Simulation summary

Ta2RuCu (Cmmm) / LDA (VWN)+SOC / density of states within about 0.2 eV of the Fermi level: 0.745 states/eV per atom / mean Fermi velocity: 4.632 10⁵ m/s